Computed values

Task: estimate the DFT-r2SCAN result for TaNbVMo (Imm2).
Answer: energy above hull 77 meV/atom, cohesive energy 6.24 eV/atom, states at Fermi level 0.96 per eV per atom, unenhanced Sommerfeld coefficient 9.08 mJ/(mol K²), density 10.73 g/cm³ and formation energy with spin-orbit coupling -0.076 eV/atom

Task: estimate the DFT-r2SCAN result for La2Ir4PtGe3 (P-4m2).
Answer: energy above hull 71 meV/atom, cohesive energy 6.14 eV/atom, states at Fermi level 0.54 per eV per atom, unenhanced Sommerfeld coefficient 12.7 mJ/(mol K²), density 12.82 g/cm³ and formation energy with spin-orbit coupling -0.759 eV/atom

Q: What does DFT-r2SCAN give for SrAu2 (Imma)?
A: The energy above hull is 0.0 meV/atom, the cohesive energy is 3.67 eV/atom, the states at Fermi level is 0.28 per eV per atom, the unenhanced Sommerfeld coefficient is 1.98 mJ/(mol K²), the density is 10.78 g/cm³ and the formation energy with spin-orbit coupling is -0.783 eV/atom.

Task: estimate the PBEsol+DMFT result for ordered Mo0.5W0.5TlO4 (Pmmm).
Answer: electronic heat capacity coefficient γ 6.078 mJ/(mol K²)